First-principles data

## ZrHf₅N₅ (201) surface (C2/m)
r²SCAN results
work function φ: 2.74 eV